Simulation summary

Q: What does r²SCAN+rVV10 give for La3Y3ScSe8 (R-3m)?
A: The Fermi-level density of states is 0.45 per eV per atom.

Task: estimate the r²SCAN+rVV10 with HSE06 band edges result for tetragonal InPS4(100) with a rock-salt MgO(100) overlayer.
Answer: VBO (MgO relative to InPS4) 1.15 eV and CBO (MgO relative to InPS4) 4.38 eV